Simulation summary

| Crystal | Symmetry | Theory | Result |
|---|---|---|---|
| hafnium disulfide | P6_3/mmc | r2SCAN+rVV10 | average Bader charge of Hf 2.24 e; average Bader charge of S -1.12 e |
| Nb4V2Si3C3 | C2/c | r²SCAN | average Bader charge of Nb 1.37 e; average Bader charge of V 1.23 e; average Bader charge of Si -0.86 e; average Bader charge of C -1.80 e |
| SrHPO3·H2O | P21/c | r2SCAN+rVV10 | average Bader charge of Sr 1.70 e; average Bader charge of H 0.22 e; average Bader charge of P 3.67 e; average Bader charge of O -1.51 e |
| Nd3TaO7 | Cmcm | r²SCAN | average Bader charge of Nd 2.22 e; average Bader charge of Ta 3.03 e; average Bader charge of O -1.39 e |